With GGA-PBEsol, we obtain for the (01-12) facet of Hf2TaMn3 in P-3m1, No. 164 (spin-restricted) a work function φ of 4.48 eV.

With r2SCAN meta-GGA, we obtain for MgLaPd2Ga in I-4m2 a lattice constant a of 4.131 Å, a c of 11.97 Å, a calculated density of 7.245 g cm⁻³ and an average nearest-neighbour interatomic distance of 2.746 Å.

With r2SCAN meta-GGA, we obtain for W2TiSi2C5 in P3m1 a lowest q = 0 optical phonon frequency ν_opt (minus sign if imaginary) of 41.66 1/cm.

With r2SCAN+U+rVV10, we obtain for caledonite Pb5Cu2(CO3)(SO4)3(OH)6 a net magnetization of 0.00 μ_B/atom.

With r2SCAN meta-GGA, we obtain for BaCuN in P42/mmc a Ba 5p PDOS per atom integrated over occupied states of 6.0, a DOS-weighted average of E − EF over occupied Ba 5p states of -12.98 eV, a Cu 3d PDOS per atom integrated over occupied states of 9.6, a DOS-weighted average of E − EF over occupied Cu 3d states of -3.26 eV, a N 2p PDOS per atom integrated over occupied states of 4.6 and a DOS-weighted average of E − EF over occupied N 2p states of -2.66 eV.

Calculations on Eu2SiO3Cl2 in I4/m with r2SCAN meta-GGA yield a bulk modulus B0 of 64 GPa.

With r2SCAN meta-GGA, we obtain for Nb2CoSi2 in Immm, No. 71 a mean energy for a set of vacant lattice sites of 2.34 eV.

With r2SCAN+rVV10, we obtain for La3NSe3 in C2/m, No. 12 (remark: has imaginary modes; without LO-TO splitting) a highest optical phonon frequency at Γ of 484 1/cm.